Simulation summary

Formula & Space group & Theory & Remark & Bulk over shear modulus & Longitudinal sound speed [km/s] & Transverse sound speed [km/s] & Mean sound speed [km/s] & Debye temperature [K] & Minimum lattice thermal conductivity [W/(m K)] \\
\hline
Co$_{3}$InGe$_{2}$ & P6/mmm & r²SCAN & metallic, and in good metals electrons carry most of the heat & 1.62 & 5.45 & 3.17 & 3.52 & 428 & 1.1 \\
Cd$_{2}$GeAs$_{4}$ & Pnma & r²SCAN & - & 2.24 & 3.73 & 1.97 & 2.20 & 225 & 0.50 \\